Formula	Space group	Theory	Result	lab value
LuAl intermetallic	Pm-3m	r2SCAN, harmonic	high-to-low edge ratio of the lowest-lying vibrational band gap at the r2SCAN level (1 if no gap opens) 1.84; zero-point energy (r2SCAN) 30.7 meV per atom; harmonic vibrational entropy at 298 K from r2SCAN 71.8 J/(mol K)	-
YbPtIn2 intermetallic	Cmcm	r2SCAN meta-GGA	formation energy relative to the convex hull 0.0 meV per atom; energy of cohesion 3.97 eV per atom; N(E_F) 0.75 per eV per atom; bare electronic specific heat coefficient γ 7.12 mJ/(mol K²); volumetric mass density 11.15 g/cm3; E_form (SOC) -0.839 eV per atom	-
Y3Au4Si2 (yttrium gold silicide)	C2/m	r2SCAN meta-GGA	formation energy relative to the convex hull 31 meV per atom; energy of cohesion 4.82 eV per atom; N(E_F) 0.28 per eV per atom; bare electronic specific heat coefficient γ 5.85 mJ/(mol K²); volumetric mass density 9.81 g/cm3; E_form (SOC) -0.918 eV per atom	-
Mn3Al2Ge (manganese aluminum germanide)	Cmmm	r2SCAN meta-GGA	formation energy relative to the convex hull 20 meV per atom; energy of cohesion 3.71 eV per atom; N(E_F) 0.42 per eV per atom; bare electronic specific heat coefficient γ 5.88 mJ/(mol K²); volumetric mass density 5.81 g/cm3	-
Cu3CrSe4 (copper chromium selenide)	P-43m	r2SCAN meta-GGA	formation energy relative to the convex hull 45 meV per atom; energy of cohesion 3.54 eV per atom; N(E_F) 0.29 per eV per atom; bare electronic specific heat coefficient γ 5.52 mJ/(mol K²); volumetric mass density 5.29 g/cm3	-
sodium hexahydroxyplatinate (Na2Pt(OH)6)	P-3	r2SCAN+rVV10	vibrational entropy S_vib at T = 50 K 15 J/(mol K); vibrational entropy S_vib at T = 100 K 51 J/(mol K); vibrational entropy S_vib at T = 200 K 134 J/(mol K); vibrational entropy S_vib at T = 298 K 208 J/(mol K); vibrational entropy S_vib at T = 600 K 381 J/(mol K); vibrational entropy S_vib at T = 1000 K 534 J/(mol K)	-
MgCuSn intermetallic	F-43m	a learned potential, harmonic, at constant volume, on a structure that the potential relaxed and DFT didn't	harmonic phonon heat capacity at 298 K calculated with a machine-learned potential 71.1 J/(mol K)	-
MgZnSe2	Pmn21	r2SCAN+rVV10	constant-volume heat capacity at 50 K 30.8 J/(mol K); constant-volume heat capacity at 100 K 60.8 J/(mol K); constant-volume heat capacity at 200 K 85.6 J/(mol K); constant-volume heat capacity at 298 K 92.8 J/(mol K); constant-volume heat capacity at 600 K 98.0 J/(mol K); constant-volume heat capacity at 1000 K 99.2 J/(mol K)	-
Mo2Nb2CN2	Imm2	PBEsol+DMFT	coefficient of the T-linear term in the electronic heat capacity 8.064 mJ/(mol K²)	-
Rh3PtGa2	P2/m	r2SCAN meta-GGA	formation energy relative to the convex hull 15 meV per atom; energy of cohesion 5.12 eV per atom; N(E_F) 0.67 per eV per atom; bare electronic specific heat coefficient γ 9.54 mJ/(mol K²); volumetric mass density 12.75 g/cm3; E_form (SOC) -0.500 eV per atom	-
SnIrTeSe6	P-31c	PET-MAD, harmonic, at constant volume, on a structure that the potential relaxed and DFT didn't	harmonic phonon heat capacity at 298 K calculated with a machine-learned potential 216.0 J/(mol K)	-
LuWO4	P2/c	harmonic phonons (r2SCAN+U+rVV10, with PBEsol+U's Born charges)	ratio of upper to lower edge of the lowest phonon band gap (r2SCAN+U, 1 if no gap) 1.03; vibrational zero-point energy at the r2SCAN+U level 67.3 meV per atom; S_vib (298 K, r2SCAN+U) 121.2 J/(mol K); vibrational heat capacity C_v at 298 K from r2SCAN+U harmonic phonons 113.4 J/(mol K)	-
Cu2ZnGeTe4	I-42m	r2SCAN+rVV10	formation energy relative to the convex hull 14 meV per atom; energy of cohesion 3.21 eV per atom; N(E_F) 0.04 per eV per atom; bare electronic specific heat coefficient γ 0.64 mJ/(mol K²); volumetric mass density 6.01 g/cm3; E_form (SOC) -0.197 eV per atom	density = 6.067 g/cm³ (stannite, 300 K, X-ray)
clinopyroxene magnesium metagermanate (MgGeO3)	-	r2SCAN meta-GGA	vibrational entropy S_vib at T = 50 K 2.5 J/(mol K); vibrational entropy S_vib at T = 100 K 14.0 J/(mol K); vibrational entropy S_vib at T = 200 K 47.0 J/(mol K); vibrational entropy S_vib at T = 298 K 78.0 J/(mol K); vibrational entropy S_vib at T = 600 K 149.5 J/(mol K); vibrational entropy S_vib at T = 1000 K 209.5 J/(mol K)	MgGeO3 (phase not stated): standard entropy = 70.5 J/(mol K) (298 K)
PtCaTeO6	P312	r2SCAN meta-GGA	vibrational entropy S_vib at T = 50 K 9.9 J/(mol K); vibrational entropy S_vib at T = 100 K 36.9 J/(mol K); vibrational entropy S_vib at T = 200 K 100.8 J/(mol K); vibrational entropy S_vib at T = 298 K 158.4 J/(mol K); vibrational entropy S_vib at T = 600 K 288.9 J/(mol K); vibrational entropy S_vib at T = 1000 K 397.8 J/(mol K)	-
Ba2Pd2In intermetallic	C2/c	r2SCAN meta-GGA	formation energy relative to the convex hull 0.0 meV per atom; energy of cohesion 3.59 eV per atom; N(E_F) 0.31 per eV per atom; bare electronic specific heat coefficient γ 3.70 mJ/(mol K²); volumetric mass density 7.07 g/cm3	-
L12 Pt3V	-	PBEsol+DMFT	coefficient of the T-linear term in the electronic heat capacity 42.56 mJ/(mol K²)	-
Zr4Mn4Si7 (zirconium manganese silicide)	I4/mmm	r2SCAN meta-GGA	formation energy relative to the convex hull 5 meV per atom; energy of cohesion 5.24 eV per atom; N(E_F) 0.50 per eV per atom; bare electronic specific heat coefficient γ 17.5 mJ/(mol K²); volumetric mass density 5.84 g/cm3	-
CdAg2SiTe2Se2	C2	r2SCAN+rVV10	constant-volume heat capacity at 50 K 92.8 J/(mol K); constant-volume heat capacity at 100 K 144.8 J/(mol K); constant-volume heat capacity at 200 K 179.2 J/(mol K); constant-volume heat capacity at 298 K 189.6 J/(mol K); constant-volume heat capacity at 600 K 196.8 J/(mol K); constant-volume heat capacity at 1000 K 198.4 J/(mol K)	-
ZnK2SiSe4	Fddd	r2SCAN+rVV10	vibrational entropy S_vib at T = 50 K 57.6 J/(mol K); vibrational entropy S_vib at T = 100 K 136.8 J/(mol K); vibrational entropy S_vib at T = 200 K 247.2 J/(mol K); vibrational entropy S_vib at T = 298 K 319.2 J/(mol K); vibrational entropy S_vib at T = 600 K 454.4 J/(mol K); vibrational entropy S_vib at T = 1000 K 555.2 J/(mol K)	-
TaV2Ga2 intermetallic	C2/m	r2SCAN meta-GGA	formation energy relative to the convex hull 101 meV per atom; energy of cohesion 4.81 eV per atom; N(E_F) 0.50 per eV per atom; bare electronic specific heat coefficient γ 5.90 mJ/(mol K²); volumetric mass density 9.47 g/cm3; E_form (SOC) -0.215 eV per atom	-
MgRh2Zn8	C2/m	r2SCAN meta-GGA	formation energy relative to the convex hull 85 meV per atom; energy of cohesion 2.47 eV per atom; N(E_F) 0.28 per eV per atom; bare electronic specific heat coefficient γ 7.2 mJ/(mol K²); volumetric mass density 7.76 g/cm3	-
MnAlTe4	P2/m	r2SCAN+rVV10	formation energy relative to the convex hull 74 meV per atom; energy of cohesion 3.22 eV per atom; N(E_F) 0.44 per eV per atom; bare electronic specific heat coefficient γ 6.24 mJ/(mol K²); volumetric mass density 6.12 g/cm3; E_form (SOC) -0.357 eV per atom	-
BaCuAl2 intermetallic	R-3m	r2SCAN meta-GGA	formation energy relative to the convex hull 70 meV per atom; energy of cohesion 3.53 eV per atom; N(E_F) 0.47 per eV per atom; bare electronic specific heat coefficient γ 4.40 mJ/(mol K²); volumetric mass density 4.26 g/cm3	-